Simulation summary

Within DFT-PBEsol, Y3SiN (P4/mbm) is found to have a cell volume (Z = 2) of 200.8 Å³. RuTi2NbN4 (No. 156) was studied in SOGGA, where its cell volume equals 78.11 Å³, its number of formula units Z equals 1 and its volume per atom equals 9.764 Å³. WNb3Hf4C6 (No. 1) was studied in DFT-PBEsol, where its cell volume (Z = 1) equals 180.9 Å³. Pt3Pd3Fe2 (No. 42) was studied in SevenNet-l3i5 (machine-learned potential), where its cell volume equals 469.7 Å³, its number of atoms in the cell equals 32 and its volume per atom equals 14.68 Å³. Ca2Rb5As3 (No. 139) was studied in DFT-r2SCAN, where its cell volume (Z = 2) equals 723.9 Å³ and its volume per atom equals 36.19 Å³. SnGeSi3 (No. 160) was studied in GFN1-xTB (tight binding), where its cell volume (hexagonal axes) equals 730.1 Å³ and its number of atoms in the cell equals 30. Within DFT-PBEsol, Si (No. 206) is found to have a cell volume (16 atoms) of 288.3 Å³. PbBiRu (No. 43) was studied in HISS, where its cell volume (48 atoms) equals 1136 Å³. MnCuLa2Sr2O8 (No. 123) was studied in r²SCAN+U, where its cell volume (Z = 1) equals 185.1 Å³. Within DFT-HSE06, ZrTi2GeO8 (Cmmm) is found to have a cell volume of 255.7 Å³ and a number of formula units Z of 2. Within DFT-r2SCAN, SnTiZn4O8 (No. 26) is found to have a cell volume (Z = 2) of 313.6 Å³. Within DFT-PBEsol, Al5Mo (No. 150) is found to have a cell volume of 910.2 Å³ and a number of formula units Z of 10. Mn2CaO3 (No. 65) was studied in MACE-MPA-0 (machine-learned potential), where its cell volume equals 163.0 Å³, its number of atoms in the cell equals 12 and its volume per atom equals 13.58 Å³. Within DFT-r2SCAN, BaLiB8 (No. 99) is found to have a cell volume (Z = 3) of 310.2 Å³. Cu3AgPt (No. 160) was studied in DFT-PBE, where its cell volume (hexagonal axes, 15 atoms) equals 210.0 Å³ and its volume per atom equals 14.00 Å³. ZrCaSe3 (No. 11) was studied in DFT-r2SCAN, where its cell volume (20 atoms) equals 558.2 Å³. metacinnabar (HgS) was studied in Stillinger-Weber (force field), where its cell volume equals 201.0 Å³, its number of atoms in the cell equals 8 and its volume per atom equals 25.13 Å³. Within DFT-PBE, SnGeN2 (No. 122) is found to have a cell volume of 237.3 Å³, a number of formula units Z of 4 and a volume per atom of 14.83 Å³. Within DFT-r2SCAN, Te (No. 12) is found to have a cell volume of 196.2 Å³ and a number of atoms in the cell of 6. Al4CoTa2 (No. 8) was studied in HSE12s, where its cell volume equals 217.8 Å³ and its number of formula units Z equals 2. Within DFT-PBE, antiperovskite InLa3N (No. 221) is found to have a cell volume (5 atoms) of 136.1 Å³. PtIn3 (Cmcm) was studied in DFT-r2SCAN, where its cell volume (Z = 4) equals 345.0 Å³. Within revTPSS, AlInY3N5 (No. 160) is found to have a cell volume (hexagonal axes) of 390.2 Å³ and a number of formula units Z of 3. Within DFT-r2SCAN, Ag2Ga3AlO8H2 (No. 6) is found to have a cell volume of 162.1 Å³ and a number of atoms in the cell of 16. Cu2Ag4Sc2B (No. 139) was studied in SevenNet-0 (machine-learned potential), where its cell volume (18 atoms) equals 286.3 Å³. Within PET-MAD-S 1.6 (machine-learned potential), MgSnCd2O4 (No. 25) is found to have a cell volume (Z = 1) of 124.6 Å³. Within r²SCAN+U+rVV10, Cu2Ag2Cl5 (No. 11) is found to have a cell volume of 374.2 Å³, a number of atoms in the cell of 18 and a volume per atom of 20.79 Å³. CuZn2La2 (No. 12) was studied in DFT-PBEsol, where its cell volume equals 443.5 Å³ and its number of atoms in the cell equals 20. RuReTa2 (No. 225) was studied in DFT-PBEsol, where its cell volume equals 251.4 Å³, its number of formula units Z equals 4 and its volume per atom equals 15.71 Å³. Within PET-MAD-S 1.6 (machine-learned potential), Ti2Zr2Si3GeTe4 (No. 9) (remark: doubtful: it relaxed to a cell whose proportions differ from the given one's by over 8%) is found to have a cell volume of 1057 Å³ and a number of formula units Z of 4. MnNaAsO4 (No. 62) was studied in SevenNet-0 (machine-learned potential) (remark: not the ground state), where its cell volume (28 atoms) equals 375.1 Å³. Within DFT-PBE, Ge2C (No. 164) is found to have a cell volume (Z = 2) of 106.6 Å³ and a volume per atom of 17.76 Å³.